crystal, space group, case, expt., method, remark, result
NbZr3Se5Te3, No. 156, -, -, PBEsol+DMFT, -, electronic heat capacity coefficient 13.50 mJ/(mol K²)
ZnVO(PO4), C2/c, -, -, r2SCAN+U, -, phonon entropy S_ph(50 K) 14.4 J/(mol K); phonon entropy S_ph(100 K) 41.6 J/(mol K); phonon entropy S_ph(200 K) 98.4 J/(mol K); phonon entropy S_ph(298 K) 146.4 J/(mol K); phonon entropy S_ph(600 K) 256.8 J/(mol K); phonon entropy S_ph(1000 K) 350.4 J/(mol K)
Al3BP2As2, No. 25, -, -, DFT (r2SCAN), -, wavenumber of the lowest-lying optical phonon at the Brillouin zone centre (negative if imaginary) 86.04 1/cm; average linear CTE at room temperature 4.284 ppm/°C; heat-capacity-weighted average of the mode Grüneisen parameters at room temperature 0.676; isobaric heat capacity at room temperature 164.40 J/(mol K); standard entropy at 298.15 K 171.84 J/(mol K)
Ag7In2Ga2, No. 12, -, -, DFT (r2SCAN), -, hull distance 66 meV per atom; crystal binding energy relative to isolated atoms 2.75 eV atom⁻¹; density of states at the Fermi level 0.26 per eV per atom; band value of the electronic specific heat coefficient 6.6 mJ/(mol K²); ρ_calc 9.05 g/cm^3
CaRh2In3, No. 63, -, -, DFT (r2SCAN), -, hull distance 49 meV per atom; crystal binding energy relative to isolated atoms 3.91 eV atom⁻¹; density of states at the Fermi level 0.49 per eV per atom; band value of the electronic specific heat coefficient 6.90 mJ/(mol K²); ρ_calc 7.74 g/cm^3
CoRu, No. 166, at 9 GPa, -, PBEsol+DMFT, -, electronic heat capacity coefficient 9.186 mJ/(mol K²)
La0.69Zr0.31Ox glass, -, -, -, r2SCAN+rVV10, a learned potential made the glass, phonon entropy at room temperature 2.93 k_B per atom; E_ZPE 54.1 meV per atom
Y3Cu2Zn4, C2/m, -, -, DFT (r2SCAN), -, hull distance 22 meV per atom; crystal binding energy relative to isolated atoms 3.25 eV atom⁻¹; density of states at the Fermi level 0.78 per eV per atom; band value of the electronic specific heat coefficient 16.65 mJ/(mol K²); ρ_calc 6.24 g/cm^3
Ta3W, R-3m, -, -, DFT (r2SCAN), -, hull distance 36 meV per atom; crystal binding energy relative to isolated atoms 7.99 eV atom⁻¹; density of states at the Fermi level 0.99 per eV per atom; band value of the electronic specific heat coefficient 9.32 mJ/(mol K²); ρ_calc 17.35 g/cm^3; spin-orbit-corrected formation energy per atom -0.026 eV atom⁻¹
CoRuGaAl, F-43m, -, -, DFT (r2SCAN), -, hull distance 32 meV per atom; crystal binding energy relative to isolated atoms 4.82 eV atom⁻¹; density of states at the Fermi level 0.27 per eV per atom; band value of the electronic specific heat coefficient 2.48 mJ/(mol K²); ρ_calc 8.50 g/cm^3
CrP4, C2/c, -, -, PBEsol+DMFT, -, electronic heat capacity coefficient 4.430 mJ/(mol K²)
Ti2AlC MAX phase, P63/mmc, -, -, DFT (r2SCAN), -, phonon entropy S_ph(50 K) 1.6 J/(mol K); phonon entropy S_ph(100 K) 12.4 J/(mol K); phonon entropy S_ph(200 K) 43.6 J/(mol K); phonon entropy S_ph(298 K) 71.6 J/(mol K); phonon entropy S_ph(600 K) 132.0 J/(mol K); phonon entropy S_ph(1000 K) 180.8 J/(mol K)
Co5Rh, No. 12, -, -, DFT (r2SCAN), -, hull distance 10 meV per atom; crystal binding energy relative to isolated atoms 4.85 eV atom⁻¹; density of states at the Fermi level 0.86 per eV per atom; band value of the electronic specific heat coefficient 12.12 mJ/(mol K²); ρ_calc 9.47 g/cm^3
Sr2NiRh, No. 160, -, -, r2SCAN+rVV10, -, hull distance 0.0 meV per atom; crystal binding energy relative to isolated atoms 3.80 eV atom⁻¹; density of states at the Fermi level 1.13 per eV per atom; band value of the electronic specific heat coefficient 10.64 mJ/(mol K²); ρ_calc 4.65 g/cm^3
TiMnRh2, No. 123, -, -, DFT (r2SCAN), -, hull distance 20 meV per atom; crystal binding energy relative to isolated atoms 5.44 eV atom⁻¹; density of states at the Fermi level 0.24 per eV per atom; band value of the electronic specific heat coefficient 2.24 mJ/(mol K²); ρ_calc 8.94 g/cm^3
Se0.34Ge0.27Ag0.2Ga0.19 glass, -, -, -, r2SCAN+rVV10, a learned potential made the glass, phonon entropy at room temperature 4.94 k_B per atom; E_ZPE 25.0 meV per atom
Ca3Mg7Ga4, No. 12, -, -, DFT (r2SCAN), -, hull distance 2 meV per atom; crystal binding energy relative to isolated atoms 2.41 eV atom⁻¹; density of states at the Fermi level 0.42 per eV per atom; band value of the electronic specific heat coefficient 13.7 mJ/(mol K²); ρ_calc 2.90 g/cm^3
CuPS, No. 62, -, -, DFT (r2SCAN), -, hull distance 3 meV per atom; crystal binding energy relative to isolated atoms 3.71 eV atom⁻¹; density of states at the Fermi level 0.04 per eV per atom; band value of the electronic specific heat coefficient 0.24 mJ/(mol K²); ρ_calc 4.05 g/cm^3
tetragonal CuCr2O4, No. 141, element: Cu, heat capacity = 148.08 J/(mol K) (298 K), "r2SCAN+U, harmonic, at constant volume", -, r2SCAN+U harmonic constant-volume heat capacity at 298 K 128.1 J/(mol K)
MgLa2FeSe5S, No. 1, -, -, PBEsol+DMFT, -, electronic heat capacity coefficient 50.96 mJ/(mol K²)
BaAg2AlS4, No. 23, -, -, DFT (r2SCAN), -, hull distance 15 meV per atom; crystal binding energy relative to isolated atoms 4.01 eV atom⁻¹; density of states at the Fermi level 0.42 per eV per atom; band value of the electronic specific heat coefficient 7.84 mJ/(mol K²); ρ_calc 4.60 g/cm^3
(100)-oriented LaNi2GeN surface, No. 63, 5.5 Å film, -, PBEsol+DMFT, -, electronic heat capacity coefficient 6.205 mJ/(mol K²)
Mn2FeCoC4, No. 82, -, -, PBEsol+DMFT, -, electronic heat capacity coefficient 36.176 mJ/(mol K²)
Ti2Ta3B6, No. 65, -, -, PBEsol+DMFT at 600 K with a fixed double counting, -, "proportion of states on the magnetic ions at the poorer edge of the DMFT band gap, defined as 0 if the gap is absent or set by a broad band 0.00 %; electronic heat capacity coefficient by DMFT 5.16 mJ/(mol K²)"
KGa(SeO4)2, No. 12, -, -, DFT (r2SCAN), -, C_V at 50 K 48 J/(mol K); C_V at 100 K 107 J/(mol K); C_V at 200 K 179 J/(mol K); C_V at 298 K 220 J/(mol K); C_V at 600 K 270 J/(mol K); C_V at 1000 K 288 J/(mol K)
KNiPS4, P42/mnm, -, -, r2SCAN+rVV10, -, phonon entropy S_ph(50 K) 29.4 J/(mol K); phonon entropy S_ph(100 K) 74.9 J/(mol K); phonon entropy S_ph(200 K) 150.5 J/(mol K); phonon entropy S_ph(298 K) 207.2 J/(mol K); phonon entropy S_ph(600 K) 319.2 J/(mol K); phonon entropy S_ph(1000 K) 406.0 J/(mol K)
Mn2Pd3Pt7, No. 69, -, -, DFT (r2SCAN), -, hull distance 36 meV per atom; crystal binding energy relative to isolated atoms 5.19 eV atom⁻¹; density of states at the Fermi level 1.06 per eV per atom; band value of the electronic specific heat coefficient 30.0 mJ/(mol K²); ρ_calc 16.53 g/cm^3; spin-orbit-corrected formation energy per atom -0.307 eV atom⁻¹
Y3PtAl3Si2, No. 189, -, -, DFT (r2SCAN), -, hull distance 0.0 meV per atom; crystal binding energy relative to isolated atoms 5.18 eV atom⁻¹; density of states at the Fermi level 0.41 per eV per atom; band value of the electronic specific heat coefficient 8.64 mJ/(mol K²); ρ_calc 5.71 g/cm^3; spin-orbit-corrected formation energy per atom -0.941 eV atom⁻¹
Cs2Nb3O5Cl7, C2/c, -, -, r2SCAN+rVV10, -, C_V at 50 K 124 J/(mol K); C_V at 100 K 228 J/(mol K); C_V at 200 K 328 J/(mol K); C_V at 298 K 367 J/(mol K); C_V at 600 K 406 J/(mol K); C_V at 1000 K 416 J/(mol K)
InGaS2, I4/mcm, -, -, DFT-PBEsol, -, wavenumber of the lowest-lying optical phonon at the Brillouin zone centre (negative if imaginary) 38.80 1/cm; average linear CTE at room temperature 20.14 ppm/°C; in-plane (⊥ c) coefficient of linear thermal expansion at room temperature 25.87 ppm/°C; linear expansion coefficient α_∥c at room temperature 8.692 ppm/°C; heat-capacity-weighted average of the mode Grüneisen parameters at room temperature 1.359; isobaric heat capacity at room temperature 94.36 J/(mol K)
α-Cu2As2O7, -, -, -, DFT (r2SCAN), -, C_V at 50 K 41 J/(mol K); C_V at 100 K 95 J/(mol K); C_V at 200 K 164 J/(mol K); C_V at 298 K 202 J/(mol K); C_V at 600 K 249 J/(mol K); C_V at 1000 K 264 J/(mol K)
CrRh, P4/mmm, -, -, PBEsol+DMFT, -, electronic heat capacity coefficient 6.476 mJ/(mol K²)